Computed values

DFT (r2SCAN) run on orthorhombic LaY2O4 (023) (space group No. 63) finished: γ_surf = 0.9 J/m2
r2SCAN+rVV10 run on orthorhombic HgCd2SeS2 (310) (space group No. 36) finished: γ_surf = 0.4 J/m2
r2SCAN+U run on Ni2SiO4 (space group Fd-3m), (310) surface finished: γ_surf = 1.9 J/m2
r2SCAN+rVV10 run on triclinic SrBi5O9 (001) (space group No. 1) (remark: perhaps lowered by a distortion) finished: γ_surf = 0.3 J/m2
MACE-MPA-0 (machine-learned potential) run on orthorhombic NbPtGe (010) (space group No. 62), 7.9 Å film finished: γ_surf = 1.8 J/m2
DFT (r2SCAN) run on TbBi2O4Br (space group P4/mmm), (001) surface, ending in half a plane of Br over Bi finished: γ_surf = 0.4 J/m2
DFT-PBEsol run on tetragonal Y2BC2 (103) (space group No. 139) finished: γ_surf = 1.8 J/m2
r2SCAN+U run on orthorhombic BaGdFe2O5 (201) (space group No. 51), top layer a half-occupied layer of Ba, then 2 O finished: γ_surf = 0.9 J/m2
r2SCAN+rVV10 run on triclinic C24H32CuN4O6 (100) (space group No. 2), top layer H (out of CH3), then H (out of CH2), CH (out of CH2), H, CO, CH2 (out of CH3) and H finished: γ_surf = 0.1 J/m2
r2SCAN+rVV10 run on trigonal LiScTeSe (0001) (space group No. 156) (remark: may be polar) finished: γ_surf = 0.5 J/m2
DFT (r2SCAN) run on tetragonal CsRu2As2 (101) (space group No. 139), 3.9 Å film finished: γ_surf = 1.1 J/m2
SevenNet-0 (machine-learned potential) run on hexagonal SrZnOTe (11-20) (space group No. 186), 4.2 Å film finished: γ_surf = 0.3 J/m2
DFT (r2SCAN) run on Hf2TcZn (space group Fm-3m), (210) surface finished: γ_surf = 2.2 J/m2
r2SCAN+rVV10 run on monoclinic C6H14N4 (001) (space group No. 14) finished: γ_surf = 0.2 J/m2
DFT (r2SCAN) run on orthorhombic LaPt2Cu3 (010) (space group No. 65), top layer a half-occupied layer of LaCu, then Cu finished: γ_surf = 1.6 J/m2
r2SCAN+rVV10 run on Ag2Se3 (space group Fdd2), (111) surface finished: γ_surf = 0.3 J/m2
r2SCAN+rVV10 run on trigonal lanthanum oxyselenide (La2O2Se) (space group No. 164), (01-11) surface plane finished: γ_surf = 0.7 J/m2
r2SCAN+rVV10 run on CdAsP (space group I212121), (110) surface finished: γ_surf = 0.8 J/m2
DFT (r2SCAN) run on triclinic LaY3Hf2Ta2N10 (10-1) (space group No. 1) finished: γ_surf = 1.6 J/m2
DFT (r2SCAN) run on monoclinic Cu2CdGeTe3Se (001) (space group No. 8) finished: γ_surf = 0.3 J/m2
DFT (r2SCAN) run on hexagonal Ti4AlBN2 (10-10) (space group No. 194) finished: γ_surf = 1.9 J/m2
DFT (r2SCAN) run on rhombohedral CoGa (02-21) (space group No. 148) finished: γ_surf = 2.0 J/m2
DFT (r2SCAN) run on RaF2 (space group Fm-3m), (110) surface finished: γ_surf = 0.4 J/m2
r2SCAN+rVV10 run on CdIn4Sb4S (space group I-4), (112) surface finished: γ_surf = 0.6 J/m2
DFT (r2SCAN) run on tetragonal Mn6FeRh (211) (space group No. 123) finished: γ_surf = 2.1 J/m2
r2SCAN+rVV10 run on monoclinic MgCdSb4SiBr8 (001) (space group No. 8) finished: γ_surf = 0.1 J/m2
DFT (LDA) run on cubic InNiSb (110) (space group No. 216), 10.9 Å film finished: γ_surf = 0.9 J/m2
DFT (r2SCAN) run on SnV4S8 (space group F-43m), (100) surface, ending in 2 S over 2 S and 2 V finished: γ_surf = 0.3 J/m2
hybrid DFT (HSE06) run on FePd2Ni5 (space group I4/mmm), (100) surface, 5.5 Å film (remark: doubtful: it includes the strain energy of another functional's geometry) finished: γ_surf = 1.6 J/m2
DFT (r2SCAN) run on trigonal LiSc3Ru2 (0001) (space group No. 164) finished: γ_surf = 1.1 J/m2
r2SCAN+U run on monoclinic manganese metagermanate (MnGeO3) (space group No. 15), (22-1) surface plane finished: γ_surf = 0.9 J/m2
HISS run on tetragonal Mo2RuNi (100) (space group No. 139), 7.6 Å film (remark: doubtful: it includes the strain energy of another functional's geometry) finished: γ_surf = 3.3 J/m2